Computed values

r²SCAN with HSE06 band edges gives Zr on Y's site in KLiYF5 in P21/c (in the growth that favours it most) a formation energy at the VBM for charge state +1 of -6.38 eV, a formation energy at the VBM for charge state 0 of 0.86 eV and a formation energy at the VBM for charge state -1 of 10.23 eV. r²SCAN+U predicts that tetragonal AcCrO4 in No. 141 has a T_N of 18 K, a MFA critical temperature T_c of 26 K, a paramagnetic Curie–Weiss temperature of -32 K, a magnon bandwidth of 14 meV and a maximum spin-wave velocity of 5.6 km s⁻¹.